PBEsol gives B2 nickel monoaluminide (space group Pm-3m, cubic) a unit cell volume (2 atoms) of 23.57 Å³.
MACE-MPA-0 (machine-learned potential) predicts that tetragonal SrNiAlGe₂ (space group I4mm, tetragonal) has a cell volume V (10 atoms) of 195.8 Å³ and a volume per atom of 19.58 Å³.
PBE+D3(BJ) predicts that hexagonal SiSn (space group P-6m2, hexagonal) has a unit cell volume of 109.3 Å³, a number of formula units Z of 2 and a volume per atom of 27.32 Å³.
r2SCAN+rVV10 predicts that monoclinic bismuth selenide (space group P2₁/m, monoclinic) has a volume of the unit cell of 305.6 Å³, a number of formula units Z of 2 and a volume per atom of 30.56 Å³.